Calculated properties

Calculations on AgCdGaTe3 (I-42d) (temperature: 300) with DFT (r2SCAN) yield a lattice thermal conductivity along the c axis at 300 K (BTE, r2SCAN) of 1.64 W m⁻¹ K⁻¹.
With r²SCAN+U, we obtain for CeAsO4 (P21/c) a DOS effective mass m_d* of the conduction band of 34 m0, a conduction band effective density of states N_c at 300 K of 5e+21 cm⁻³, a ΔE to next CB (same spin) of 0.00 eV, an energy offset to the CBM of the other spin channel of 0.58 eV, a density of states effective mass of holes of 26 m0 and a N_v at 300 K of 3.3e+21 cm⁻³.
Calculations on CaCdGa3 (I-4m2) with DFT (LDA) yield a V/N of 19.8 A^3/atom.
With DFT (r2SCAN), we obtain for Ba2LaF8 (I4/mmm) a shortest La–F distance of 2.44 Å, a shortest Ba–F distance of 2.65 Å and a shortest F–F bond length of 2.73 Å.
With DFT (PBEsol), we obtain for mercury(II) telluride (P6_3/mmc) a frequency of the lowest Γ-point optical mode (negative values denote imaginary frequencies) of 47.76 cm-1.
With r²SCAN+rVV10, we obtain for Cs2BeTiTe4 (Fddd) an energy above hull (E_hull) of 0.0 meV atom⁻¹, an atomisation energy per atom of 3.53 eV atom⁻¹, a mass density of 4.49 g/cc and an E_form (SOC) of -0.978 eV atom⁻¹.
With DFT (r2SCAN), we obtain for Sr2PdZn7 (P-4m2) (remark: metallic, and in good metals electrons carry most of the heat) a bulk/shear modulus ratio of 3.27, a longitudinal wave velocity of 3.70 km/s, a speed of sound (transverse waves) of 1.72 km/s, a Debye sound velocity v_D of 1.94 km/s, a Debye characteristic temperature of 213 K and a lower limit of lattice thermal conductivity of 0.54 W m⁻¹ K⁻¹.
With DFT (PBEsol), we obtain for In2Ga5As7 (R3m) (remark: without LO-TO splitting) a top zone-centre optical mode of 267 cm-1.